Simulation summary

r²SCAN+rVV10 predicts that BaSrCu2Sb2 in P-3m1 has a total solar absorptance of an opaque surface of 58 %, a T_lum (film thickness 10 nm) of 22 %, a width of the hyperbolic region of 0.00 eV and an average interband dielectric loss factor ε″ over the 800–2500 nm band of 1.0.
DFT-r2SCAN gives tetragonal CrCo4Ni in #123 an interband imaginary permittivity ε″ at 3 eV of 20 and an interband imaginary permittivity ε″ at 5 eV of 4.9.
DFT-r2SCAN gives SrNi2Sn2 in Fddd a worst-axis ρ_0λ of 20.9 ×10⁻¹⁶ Ω m².
DFT-HSE06 gives the orthorhombic Ga2AlN3 (132) surface in #44 (terminated by Ga2AlN3 over Ga2AlN3, from the bulk band edges) a valence band maximum below the vacuum level of 6.62 eV.
r²SCAN+rVV10 predicts that orthorhombic ScZrGe2 in #38 has an atomic volume of 18.7 A^3/atom.
DFT-r2SCAN gives tetragonal SrCu4Ga4 in #87 (remark: metallic, and in good metals electrons carry most of the heat) a B/G ratio of 2.41, a longitudinal elastic wave velocity (v_l) of 4.49 km s⁻¹, a shear wave velocity of 2.32 km s⁻¹, an average sound velocity of 2.60 km s⁻¹, a Debye temperature T_D of 297 K and a minimum lattice contribution to the thermal conductivity of 0.75 W/m-K.
DFT-r2SCAN predicts that hexagonal Mn2Sn in #194 has a bulk elastic modulus of 69 GPa.
DFT-PBEsol predicts that double perovskite Ba2YSbO6 in Fm-3m has a calculated minimum direct band gap of 3.961 eV.